DFT results

Task: estimate the r2SCAN result for O₆PRa₂Y in #225 (remark: without LO-TO splitting).
Answer: top optical phonon 712 cm-1

Q: What does r2SCAN give for Ag₃FO₄S in #215 (remark: without LO-TO splitting)?
A: The top optical phonon is 1053 cm-1.

Q: What does MACE-MPA-0 (machine-learned potential) give for ordered In₀.₅Ga₀.₅N in #8 (remark: without LO-TO splitting)?
A: The top optical phonon is 619 cm-1.